Computed values

Within r2SCAN with spin–orbit coupling, iron orthotantalate (space group Pnc2) is found to have an E_MAE of 0.13 meV per magnetic atom.
vanadium trichloride (space group P-1) was studied in r2SCAN with spin–orbit coupling, where its E_MAE equals 0.010 meV per magnetic atom.
Fe4Ni2GeSi (space group P-4m2) was studied in r2SCAN with spin–orbit coupling, where its E_MAE equals 0.0008 meV per magnetic atom and its μ₀M_spin equals 1.39 T.
Within r2SCAN with spin–orbit coupling, TiCoPdZn (space group P4mm) is found to have an E_MAE of -0.034 meV per magnetic atom and a μ₀M_spin of 0.22 T.